First-principles data

Task: estimate the r²SCAN result for the scandium indium aluminum nitride Sc2InAl2N5 (R-3m) (ε_biax = -2.4% in the (0001) plane).
Answer: lattice constant a 3.011 Å, lattice constant c 38.23 Å, density 5.455 g/cm³, mean distance to the nearest neighbour 2.124 Å, shortest distance from In to its first shell of neighbours 2.271 Å and longest distance from In to its first shell of neighbours 2.271 Å

Task: estimate the r2SCAN+rVV10 with HSE06 band edges result for Li on Hg's site in MgHg2Se3 (Imm2) (in the growth that favours it most).
Answer: formation energy with Fermi level in mid gap 0.40 eV

Task: estimate the r2SCAN+rVV10 result for Cd2Ge2As3P (C2).
Answer: elastic constant (C11) 107 GPa, elastic constant (C12) 52.9 GPa, elastic constant (C13) 36.8 GPa, elastic constant (C22) 101 GPa, elastic constant (C23) 52.0 GPa and elastic constant (C33) 112 GPa

Task: estimate the HSE result for the lithium lutetium scandium sulfide Li3Lu2ScS6 (P-31m).
Answer: theoretical band gap 2.72 eV

Task: estimate the r²SCAN result for La3Mg2Ga4 intermetallic (C2/m).
Answer: interband ε2 (3 eV) 13 and interband ε2 (5 eV) 6.8

Q: What does r2SCAN+rVV10 give for the tantalum ruthenium sulfide TaRuS4 (Amm2) (remark: elastically unstable)?
A: The elastic constant (C11) is 200 GPa, the elastic constant (C12) is 20.6 GPa, the elastic constant (C13) is 49.0 GPa, the elastic constant (C22) is 44.2 GPa, the elastic constant (C23) is 8.0 GPa and the elastic constant (C33) is 191 GPa.

Task: estimate the r²SCAN result for the yttrium thorium phosphide Y3ThP4 (Cmmm).
Answer: states at the Fermi level per eV per atom of its element (Y 4d) 0.28, states at the Fermi level per eV per atom of its element (Th 6d) 0.36, states at the Fermi level per eV per atom of its element (Th 5f) 0.16 and states at the Fermi level per eV per atom of its element (P 3p) 0.063

Q: What does r²SCAN give for Ac2ZrN2S2 (I4/mmm)?
A: The electrons per atom (filled shells, N 2p) is 4.0, the band centre from the valence band top (filled shells, N 2p) is -2.12 eV, the electrons per atom (filled shells, S 3p) is 4.6 and the band centre from the valence band top (filled shells, S 3p) is -2.96 eV.

Q: What does r2SCAN+U give for CoMn2O24P6V3 (P1)?
A: The field gradient Vzz (Co) is 10.0 ×10²¹ V/m², the field gradient's asymmetry (Co) is 0.26, the quadrupole coupling size (Co) is 102 MHz and the highest NQR line (Co) is 21.7 MHz.

Task: estimate the r2SCAN+rVV10 with HSE06 band edges result for trigonal Te(10-10) with a L12 Ni3Si(100) overlayer (remark: this method failed a lab check: a barrier's change between two metals on one substrate).
Answer: electron barrier 0.15 eV and hole barrier 0.26 eV

Q: What does r2SCAN+rVV10 give for the sodium neodymium thulium selenide Na3NdTm2Se6 (C2/m)?
A: The electron mass (along a) is 0.45 m_e, the electron mass (along b) is 0.45 m_e and the electron mass (normal to the ab plane) is 0.66 m_e.

Q: What does r²SCAN give for the (010) Hf7O16Si surface (Pc) (remark: perhaps lowered by a distortion)?
A: The surface energy is 1.89 J/m².